DFT results

S2 Se2 Ti1 Zr1 (No. 8); r²SCAN+D3(BJ) (remark: doubtful: the cell and its end members may not have kept one structure); excess enthalpy over a mechanical mixture of P63mc ZrSSe and P63mc TiSSe 22.04 meV atom⁻¹